First-principles data

formula	symmetry	case	method	remark	result	lab value
intermetallic Mg$_2$Cu$_4$Zn$_3$	#12	-	r²SCAN	-	bare plasma frequency ω$_{pl}$ 7.88 eV; RMS Fermi velocity 11.6 ×10⁵ m/s; ρλ 9.45 ×10⁻¹⁶ Ω m²; minimum plasma frequency 7.43 eV; highest plasma frequency ω$_p$ in any direction 8.24 eV; resistivity scaling figure of merit ρλ for the best axis 8.67 ×10⁻¹⁶ Ω m²	-
intermetallic ScAl$_3$	#194	$\mathrm{Al_{i}}$ diffusion, path: the easiest	r²SCAN on a learned potential's paths	-	migration energy 0.05 eV	-
intermetallic WMoPt$_3$	#12	-	r²SCAN	-	mean atoms-in-molecules (AIM) basin volume for W 13.4 Å^3; mean atoms-in-molecules (AIM) basin volume for Mo 12.8 Å^3; mean atoms-in-molecules (AIM) basin volume for Pt 16.8 Å^3	-
barium gold germanide BaAuGe	#198	-	r²SCAN	-	shear modulus μ 20.3 GPa; modulus of elasticity 54.3 GPa; Poisson's coefficient ν 0.34; calculated density 8.08 g/cm³; K 56.5 GPa; universal elastic anisotropy (A$_U$) 0.46	-
copper palladium oxide Cu$_2$Pd$_3$O$_8$	#12	-	r²SCAN	-	m$_h$ at 3° to the (001) plane normal 1.9 mₑ; effective mass of holes in the b direction 6.0 mₑ; hole mass 3° off the a-axis 6.3 mₑ	-
CsMgCl3·6H2O	C2/c	-	r²SCAN	-	powder SHG coefficient 0.00 pm/V; d$_{max}$ for E(2ω) ∥ E(ω) 0.00 pm/V	-
amorphous Ca80Al20	-	-	r²SCAN	a learned potential made the glass	300 K resistivity by the Kubo-Greenwood (KG) method 121 micro-ohm cm	-
CdSbP	#5	-	r²SCAN and r²SCAN+rVV10	signs depend on the cell's orientation	ionic contribution to the Pockels coefficient r$_{32}$ -2.97 pm/V; ionic contribution to the Pockels coefficient r$_{52}$ 1.39 pm/V; ionic contribution to the Pockels coefficient r$_{22}$ -0.64 pm/V; ionic contribution to the Pockels coefficient r$_{61}$ 0.13 pm/V; ionic contribution to the Pockels coefficient r$_{41}$ 0.10 pm/V; ionic contribution to the Pockels coefficient r$_{63}$ 0.17 pm/V	-
intermetallic Ca$_3$Cu$_9$Ga$_2$	#71	-	r²SCAN	-	CIELAB lightness 82; a* value 4; b* 5; C* (CIELAB color) 6	-
β-TaON	-	$\mathrm{Ni_{Ta}}$ center, at the defect's most favorable μ limit	r²SCAN with HSE06 band edges	further charges may be stable	energy of formation for net charge -3 with the electron chemical potential at the VBM 11.46 eV	-
strontium manganese gallium phosphide SrMnGaP	#129	-	r²SCAN+rVV10	-	zz component of the P electric-field-gradient tensor in its principal axis system -0.88 ×10²¹ V/m²; asymmetry parameter η of the P EFG tensor 0.00	-
orthorhombic Pr2USe5	Pnma, no. 62	-	r²SCAN+rVV10	-	bulk elastic modulus 68 GPa	-
MgIrIn4	I4/mcm	-	r²SCAN	-	N(E$_F$) with SOC 0.40 per eV per atom	-
Rb2PaTaO6	Fm-3m	-	r²SCAN	-	E$_{ST}$(h⁺) 0.42 eV; STH level depth 1.23 eV	-
hexagonal RbMo3Se3	P63/m, no. 176	-	r²SCAN with spin–orbit coupling	The undoped crystal's own electrons and holes change the coefficient by 10 μV/K or more up to 10²⁰ per cm³ at 300 K, up to 10²⁰ at 600 K and up to 10²⁰ at 900 K, and the second set's often at heavier doping and lower temperature too. Those values, of which some even have their sign reversed, hang on the gap, and on giving electrons and holes the same relaxation time. r2SCAN can close a real gap. HSE06 gives these bands no gap	undoped electrical conductivity over relaxation time along the a axis at 300 K 0.014 ×10¹⁸ per Ω m s; undoped electrical conductivity over relaxation time along the a axis at 600 K 0.025 ×10¹⁸ per Ω m s; undoped electrical conductivity over relaxation time along the a axis at 900 K 0.053 ×10¹⁸ per Ω m s; intrinsic c-axis conductivity per unit relaxation time (σ$_c$/τ) at T = 300 K 160 ×10¹⁸ per Ω m s; intrinsic c-axis conductivity per unit relaxation time (σ$_c$/τ) at T = 600 K 190 ×10¹⁸ per Ω m s; intrinsic c-axis conductivity per unit relaxation time (σ$_c$/τ) at T = 900 K 190 ×10¹⁸ per Ω m s	-
Ni$_2$TaTe$_2$Se	#11	-	r²SCAN+rVV10	-	electronic density of states at the Fermi level N(E$_F$) 0.35 per eV per atom	-
BiK$_2$IO$_6$	#225	-	r²SCAN	-	volume 14.7 Å³ per atom	-
A15 IrNb$_3$	-	-	derived from Eliashberg theory (on r²SCAN's linear response, with PBEsol's spin-orbit correction)	-	depairing current density J$_d$ of the defect-free crystal 13.7 MA/cm²	-
LiNa$_5$TePo$_2$	#44	-	HSE06	-	calculated E$_{gap}$ 2.29 eV	-
CuCdOS	#129	-	HSE06	doubtful: it relaxed to a cell whose proportions differ from the given one's by over 8%	volume 17.9 Å³ per atom	-
sodium copper indium telluride NaCuIn$_2$Te$_4$	#82	-	r²SCAN+rVV10	-	mean atoms-in-molecules (AIM) basin volume for Na 10.3 Å^3; mean atoms-in-molecules (AIM) basin volume for Cu 17.7 Å^3; mean atoms-in-molecules (AIM) basin volume for In 25.4 Å^3; mean atoms-in-molecules (AIM) basin volume for Te 47.1 Å^3	-
SnMg$_2$GeN$_4$	#31	$\mathrm{Li_{Mg}}$ center	r²SCAN with HSE06 band edges	further charges may be stable	ε(1−/0) − E$_v$ 1.04 eV; E$_c$ − ε(1−/0) 1.69 eV	-
β-Si$_3$N$_4$	#176	$\mathrm{Se_{N}}$ center, 2c (1/3, 2/3, 0.25), at the chemical potentials most favorable to the defect	r²SCAN with HSE06 band edges	further charges may be stable	energy of formation for net charge +1 with the electron chemical potential at the VBM 1.69 eV; energy of formation for net charge 0 with the electron chemical potential at the VBM 5.57 eV; energy of formation for net charge -1 with the electron chemical potential at the VBM 9.26 eV	-
strontium titanium ruthenium oxide Sr$_3$TiRuO$_7$	#107	(101) slab, outermost layer half a plane of Sr, subsurface O, Sr, O and TiO	r²SCAN	-	WF 2.41 eV	-
SrCaS2	R-3m	-	r²SCAN+rVV10	-	shear modulus μ 39.4 GPa; modulus of elasticity 96.5 GPa; Poisson's coefficient ν 0.22; calculated density 3.19 g/cm³; K 58.4 GPa; universal elastic anisotropy (A$_U$) 0.42	-
A15 Nb$_3$Ge	-	-	HSE06	-	mean density of states in a window of roughly ±0.4 eV centred on E$_F$ 0.893 states/eV per atom	-
ScZrZn2	P4/mmm	-	SevenNet-0 (machine-learned potential)	-	lowest zone-center optical phonon frequency (negative if imaginary) 101.1 cm⁻¹	-
intermetallic LaAg$_2$	#74	-	r²SCAN	-	ħω_p,a 4.3 eV; plasma frequency along the b axis 3.5 eV; ω$_p$ (E ∥ c) 3.9 eV	-
intermetallic La$_2$Mg$_3$Ag$_2$	#12	-	r²SCAN	-	unscreened plasma energy of the conduction electrons 3.68 eV; lowest bare plasma energy over all polarisations 3.01 eV; lowest plasmon energy 10.67 eV; localised surface plasmon Q factor (−ε$_1$/ε$_2$) for 633 nm light 0.67; α$_s$ (opaque sample) 33 %; daylight transmittance of a 10 nm film 32 %	-
NbO$_2$F	#38	-	r²SCAN	-	volume 15.1 Å³ per atom	-
PrNdCl3	C2/m	-	HSE06	4f levels left out	calculated E$_{gap}$ 1.02 eV	-
T-La2CuO4	I4/mmm	-	r²SCAN	-	ratio of bulk modulus to shear modulus 2.37; speed of sound (longitudinal) 5.94 km/s; shear wave velocity 3.09 km/s; average sound velocity 3.45 km/s; Debye temperature T$_D$ 432 K; lower limit of lattice thermal conductivity 1.2 W/(m·K)	La2CuO4 (Cmce): longitudinal speed of sound = 5.04 km/s (dense ceramic), transverse speed of sound = 2.84 km/s (ceramic), Debye temperature = 460 K (calorimetric, from T^3 term, low-temperature specific heat)